Computed values

We ran r2SCAN on TmCoSi (space group Pnma) and found that its bulk modulus is 113 GPa.
When Cs3Ag3P2 (space group R-3m) is calculated with PBEsol, the bulk modulus is 24 GPa.
We ran r2SCAN on Hf2CuAg (space group P4mm) and found that its bulk modulus is 131 GPa.
We ran PET-OMAD-S (machine-learned potential) on Al6BiSbTe4 (space group P4/mmm) (1 + 1 superlattice) and found that its bulk modulus is 58 GPa.
When Ta5B2As (space group I4/mcm) is calculated with r2SCAN, the bulk modulus is 255 GPa.
We ran r2SCAN on KCa(NH2)3 (space group P2_1/c) and found that its bulk modulus is 18 GPa.
When Sc2Hf3N4 (space group P-3m1) is calculated with PET-OMat-S (machine-learned potential), the bulk modulus is 192 GPa.
We ran r2SCAN on Hf3Ti2In4 (space group C2/m) and found that its bulk modulus is 103 GPa.